Calculations on KGa3Te8Cl12 [R32] with r2SCAN+rVV10 yield a total spin moment per formula unit of 0.00 μB.

With r2SCAN+rVV10, we obtain for LaMnInTe3 [Pnma] a total spin moment per formula unit of 0.00 μB.

With r2SCAN meta-GGA, we obtain for NiMoN2 [P63/mmc] a total spin moment per formula unit of 0.00 μB.

Calculations on Cr2C [Pnnm] with r2SCAN meta-GGA yield a total spin moment per formula unit of 0.00 μB.

Calculations on Cu2Fe2SeS3 [C2] with r2SCAN+rVV10 yield a total spin moment per formula unit of 0.00 μB.

With GGA-PBEsol, we obtain for Fe2CoPd2Ni3 [C2/m] (remark: another spin order may be lower) a total spin moment per formula unit of 10.07 μB.

Calculations on tetradymite-type Bi2Te2Se [R-3m] with r2SCAN+D4 yield a total spin moment per formula unit of 0.00 μB.

Calculations on CsSc10Hf4S24 [P2/m] with r2SCAN+rVV10 yield a total spin moment per formula unit of 0.00 μB.

Calculations on Na3CrF6 [P-31c] with GGA-PBEsol yield a total spin moment per formula unit of 3.0 μB.

With r2SCAN meta-GGA, we obtain for Ni9PtGe2 [P4/mmm] a total spin moment per formula unit of 3.76 μB.

Calculations on Rb2HfO2F2 [I4/mmm] with HSE06 hybrid DFT yield a total spin moment per formula unit of 0.00 μB.

Calculations on P4O7Se [P21/c] with HSE06+D3 yield a total spin moment per formula unit of 0.00 μB.

Calculations on Pt3Te8 [R-3] with r2SCAN+rVV10 yield a total spin moment per formula unit of 0.00 μB.

With r2SCAN+rVV10, we obtain for CuHg2Be2GaTe6 [P2221] a total spin moment per formula unit of 0.00 μB.

With GGA-PBEsol, we obtain for HfV2Te4 [Cm] a total spin moment per formula unit of 0.03 μB.

Calculations on MgNiAl2 [Fm-3m] with GGA-PBE yield a total spin moment per formula unit of 0.00 μB.

With r2SCAN meta-GGA, we obtain for TiCuAl2 [P4/mmm] a total spin moment per formula unit of 0.00 μB.

Calculations on MgPtAl [F-43m] with r2SCAN meta-GGA yield a total spin moment per formula unit of 0.00 μB.

With r2SCAN meta-GGA, we obtain for PdZrO3 [P4/mmm] a total spin moment per formula unit of 0.00 μB.

Calculations on Ca4Tc5O20 [C2/c] with r2SCAN meta-GGA (remark: the magnetic order is undecided) yield a total spin moment per formula unit of 3.00 μB.

Calculations on CsSrUBr6 [P-31c] with r2SCAN+U yield a total spin moment per formula unit of 3.00 μB.

With GGA-PBEsol, we obtain for Ce2SnO [P4/nmm] (remark: another spin order may be lower) a total spin moment per formula unit of 1.65 μB.

With r2SCAN meta-GGA, we obtain for KFeS2 [C2/c] a total spin moment per formula unit of 0.00 μB.

Calculations on RbLiZn3S4 [I-4m2] with HSEsol yield a total spin moment per formula unit of 0.00 μB.

Calculations on Mo16Ni31Os [Fmm2] with r2SCAN meta-GGA yield a total spin moment per formula unit of 0.00 μB.

Calculations on Au2Ga3Sn [Pn-3m] with r2SCAN meta-GGA yield a total spin moment per formula unit of 0.00 μB.

Calculations on BaSrC3 [Cm] with r2SCAN+rVV10 yield a total spin moment per formula unit of 0.00 μB.

Calculations on Na6ZnO4 [P63mc] with r2SCAN meta-GGA yield a total spin moment per formula unit of 0.00 μB.

With r2SCAN+rVV10, we obtain for LaBi2 [C2/m] a total spin moment per formula unit of 0.00 μB.

Calculations on CoFe [Cm] with GGA-PBEsol yield a total spin moment per formula unit of 4.31 μB.

Calculations on Cs3YF6 [Fm-3m] with HSE06 hybrid DFT yield a total spin moment per formula unit of 0.00 μB.

With r2SCAN meta-GGA, we obtain for Rb3LiPtO4 [C2/c] a total spin moment per formula unit of 0.00 μB.